First-principles data

Crystal & Space group & Case & Functional & FWHM of the defect emission band at 300 K [eV] \\
\hline
Ag2ZnGeTe4 & I-4 & Mn on Ge's site & the study of a defect (r2SCAN+rVV10, along one configuration coordinate) & 0.12 \\